Simulation summary

| Compound | Space group | Theory | Remark | Magnetic moment [μB per formula unit] |
|---|---|---|---|---|
| trigonal Al₂Cu₃Pd₄ | No. 164 | r²SCAN | - | 0.00 |
| orthorhombic CdLuTe₃Tl | No. 63 | r2SCAN+rVV10 | - | 0.00 |
| Ba2SnTe3 | C2/m | r2SCAN+rVV10 | - | 0.00 |
| TlI | R3m | r2SCAN+rVV10 | - | 0.00 |
| L21 Cu₂InMn | - | r²SCAN | - | 4.02 |
| rhombohedral CaNa₂S₅Sc₂ | No. 160 | r2SCAN+rVV10 | - | 0.00 |
| monoclinic Ca₂Cl₆Mn | No. 12 | r2SCAN+U | the magnetic order is undecided | 5.00 |
| orthorhombic calcium pyroarsenate | No. 74 | HSE | - | 0.00 |
| monoclinic F₆FeMnV | No. 5 | r2SCAN+U | - | 6.00 |
| K2YGaTe4 | P-1 | r²SCAN | - | 0.00 |
| tetragonal Al₂FeMgRh₄ | No. 123 | N12 | - | 4.28 |
| tetragonal HfO₆TaV | No. 102 | GGA-PBEsol | other calculations of this phase find no net moment | 2.00 |